Calculated properties

Calculations on KSbS2 (C2/c, monoclinic) with DD-RSH-CAM with spin-orbit coupling yield a calculated band-gap energy of 2.00 eV.